DFT results

When Cs2MnRhH6 [P-3m1] is calculated with DFT-r2SCAN (remark: has imaginary modes), the most negative vibrational frequency of the lattice is -13 cm-1.
When CaZnO2 [P3121] is calculated with DFT-r2SCAN (remark: has imaginary modes), the most negative vibrational frequency of the lattice is -22 cm-1, the upper limit of the phonon spectrum is 632 cm-1 and the ωLO,max at Γ is 631 cm-1.
When CsEr2Cu3S5 [Cmcm] is calculated with DFT-r2SCAN (remark: has imaginary modes), the most negative vibrational frequency of the lattice is -57 cm-1, the upper limit of the phonon spectrum is 346 cm-1 and the ωLO,max at Γ is 345 cm-1.
When NiNb2O6 [P42/mnm] is calculated with r²SCAN+U (remark: has imaginary modes), the most negative vibrational frequency of the lattice is -101 cm-1 and the upper limit of the phonon spectrum is 857 cm-1.
We ran DFT-r2SCAN on Tl2Sr(SeO4)2 [R-3m] (remark: has imaginary modes) and found that its most negative vibrational frequency of the lattice is -63 cm-1, its upper limit of the phonon spectrum is 919 cm-1 and its ωLO,max at Γ is 919 cm-1.
When NaH3Se2O6 [P21/c] is calculated with DFT-r2SCAN (remark: has imaginary modes), the most negative vibrational frequency of the lattice is -736 cm-1, the upper limit of the phonon spectrum is 2830 cm-1 and the ωLO,max at Γ is 2830 cm-1.
When K2CoBr4 [P21/m] is calculated with r²SCAN+U+rVV10 (remark: has imaginary modes), the most negative vibrational frequency of the lattice is -22 cm-1, the upper limit of the phonon spectrum is 262 cm-1 and the ωLO,max at Γ is 262 cm-1.
We ran DFT-r2SCAN on NaSn2(PO4)3 [R-3c] (remark: has imaginary modes) and found that its most negative vibrational frequency of the lattice is -42 cm-1, its upper limit of the phonon spectrum is 1267 cm-1 and its ωLO,max at Γ is 1267 cm-1.
When SrRuO3 [I4/mcm] is calculated with DFT-r2SCAN (remark: has imaginary modes), the most negative vibrational frequency of the lattice is -90 cm-1.
We ran DFT-r2SCAN on CoAuSe2 [R-3m] (remark: has imaginary modes) and found that its most negative vibrational frequency of the lattice is -13 cm-1.
When BaCu2ZrSe4 [I222] is calculated with r²SCAN+rVV10 (remark: has imaginary modes), the most negative vibrational frequency of the lattice is -24 cm-1, the upper limit of the phonon spectrum is 288 cm-1 and the ωLO,max at Γ is 286 cm-1.
When TiMo2Se4S2 [P3m1] is calculated with r²SCAN+rVV10 (remark: has imaginary modes), the most negative vibrational frequency of the lattice is -12 cm-1.
We ran DFT-r2SCAN on Ba3TiO5 [I4/mcm] (remark: has imaginary modes) and found that its most negative vibrational frequency of the lattice is -94 cm-1, its upper limit of the phonon spectrum is 799 cm-1 and its ωLO,max at Γ is 798 cm-1.
When Sr2CrWO6 [I4/mmm] is calculated with r²SCAN+U (remark: has imaginary modes), the most negative vibrational frequency of the lattice is -96 cm-1 and the upper limit of the phonon spectrum is 872 cm-1.
We ran DFT-r2SCAN on NaCl3 [Pnma] (remark: has imaginary modes) and found that its most negative vibrational frequency of the lattice is -33 cm-1, its upper limit of the phonon spectrum is 390 cm-1 and its ωLO,max at Γ is 390 cm-1.
We ran DFT-r2SCAN on BaWN3 [C2/m] (remark: has imaginary modes) and found that its most negative vibrational frequency of the lattice is -36 cm-1 and its upper limit of the phonon spectrum is 1303 cm-1.
When hexagonal BaTiO3 is calculated with DFT-r2SCAN (remark: has imaginary modes), the most negative vibrational frequency of the lattice is -123 cm-1 and the upper limit of the phonon spectrum is 776 cm-1.
We ran DFT-r2SCAN on SmAsSe [P4/nmm] (remark: has imaginary modes) and found that its most negative vibrational frequency of the lattice is -230 cm-1.
When perovskite FeTiO3 is calculated with r²SCAN+U (remark: has imaginary modes), the most negative vibrational frequency of the lattice is -127 cm-1 and the upper limit of the phonon spectrum is 758 cm-1.
When Y5NiPb3 [P63/mcm] is calculated with DFT-r2SCAN (remark: has imaginary modes), the most negative vibrational frequency of the lattice is -32 cm-1 and the upper limit of the phonon spectrum is 189 cm-1.
When ZnIn2CrF6 [I4/mmm] is calculated with r²SCAN+U (remark: has imaginary modes), the most negative vibrational frequency of the lattice is -57 cm-1, the upper limit of the phonon spectrum is 523 cm-1 and the ωLO,max at Γ is 504 cm-1.
When BaGaPaO5 [C2/c] is calculated with DFT-r2SCAN (remark: has imaginary modes), the most negative vibrational frequency of the lattice is -13 cm-1 and the upper limit of the phonon spectrum is 787 cm-1.
We ran r²SCAN+U on BaCaNiF6 [P-31c] (remark: has imaginary modes) and found that its most negative vibrational frequency of the lattice is -29 cm-1, its upper limit of the phonon spectrum is 470 cm-1 and its ωLO,max at Γ is 469 cm-1.
When InAsS3 [Cmc21] is calculated with r²SCAN+rVV10 (remark: has imaginary modes), the most negative vibrational frequency of the lattice is -14 cm-1, the upper limit of the phonon spectrum is 357 cm-1 and the ωLO,max at Γ is 357 cm-1.